According to HSE06 + spin-orbit coupling, negative charge carriers (e⁻) in Cu$_{3}$NbTe$_{3}$Se (No. 160) has a (PF/τ)_max (300 K) of 14 ×10¹⁰ W/(m K² s), a (PF/τ)_max (600 K) of 29 ×10¹⁰ W/(m K² s) and a (PF/τ)_max (900 K) of 39 ×10¹⁰ W/(m K² s).

At the HSE06 + spin-orbit coupling level, electrons in Y3SbO3 (C2/m) shows a (PF/τ)_max (300 K) of 12 ×10¹⁰ W/(m K² s), a (PF/τ)_max (600 K) of 18 ×10¹⁰ W/(m K² s) and a (PF/τ)_max (900 K) of 23 ×10¹⁰ W/(m K² s).

At the HSE06 + spin-orbit coupling level, negative charge carriers (e⁻) in BaAgAuGeSe$_{4}$ (No. 5) shows a highest power factor normalised by the relaxation time at 300 K with a Seebeck coefficient of magnitude no less than 100 microvolts per K of 2.9 ×10¹⁰ W/(m K² s) and a highest power factor normalised by the relaxation time at 600 K with a Seebeck coefficient of magnitude no less than 100 microvolts per K of 12 ×10¹⁰ W/(m K² s).

At the r2SCAN + spin-orbit coupling level, holes in wurtzite GaSb (P63mc) (remark: The undoped crystal's own electrons and holes change the coefficient by 10 μV/K or more up to 10¹⁹ per cm³ at 600 K and up to 10¹⁹ at 900 K, and the second set's often at heavier doping and lower temperature too. Those values, of which some even have their sign reversed, hang on the gap, and on giving electrons and holes the same relaxation time. r2SCAN usually makes a gap too narrow. HSE06 gives these bands a gap of 0.50 eV) shows a highest power factor normalised by the relaxation time at 300 K with a Seebeck coefficient of magnitude no less than 100 microvolts per K of 2.3 ×10¹⁰ W/(m K² s).